SSc2Te (R3m) was studied in r2SCAN, where its density equals 4.91 g/cc, its formation energy ΔE_cp relative to the most competing phases equals 41 meV/atom, its energy of cohesion equals 5.04 eV atom⁻¹ and its electronic DOS g(E_F) equals 0.12 per eV per atom.
pentavanadium trisilicide (V5Si3) (I4/mcm) was studied in r2SCAN, where its density equals 5.41 g/cc, its formation energy ΔE_cp relative to the most competing phases equals 35 meV/atom, its energy of cohesion equals 5.26 eV atom⁻¹ and its electronic DOS g(E_F) equals 0.51 per eV per atom. Experiment gives it a density of 5.32 g/cm³ (tetragonal, calculated from X-ray cell).
Ba2InZn6 (P-3m1) was studied in r2SCAN, where its density equals 6.26 g/cc.
Within r2SCAN, BeCu3Te4 (P-43m) is found to have a density of 6.066 g/cc, a mean nearest-neighbor separation of 2.463 Å, an a of 5.793 Å and a Te-site bond length averaged over the 4 nearest neighbours of 2.509 Å.
Co2Ni8Pt5 (C2/m) was studied in r2SCAN, where its density equals 13.84 g/cc, its formation energy ΔE_cp relative to the most competing phases equals 68 meV/atom, its energy of cohesion equals 5.05 eV atom⁻¹ and its electronic DOS g(E_F) equals 0.88 per eV per atom.
Within r2SCAN, a-Co45B22Fe18Sc15 (remark: a learned potential made the glass) is found to have a density of 6.67 g/cc.
Hf2NiN (Cmcm) was studied in r2SCAN, where its density equals 12.79 g/cc, its formation energy ΔE_cp relative to the most competing phases equals 91 meV/atom, its energy of cohesion equals 6.67 eV atom⁻¹ and its electronic DOS g(E_F) equals 0.52 per eV per atom.
Within r2SCAN, a-Fe63Cr27B10 (remark: a learned potential made the glass) is found to have a density of 7.167 g/cc, a ⟨CN⟩ of 12.42, an avg. bond length of 2.559 Å and a formation energy per atom (E_form) of 0.223 eV atom⁻¹.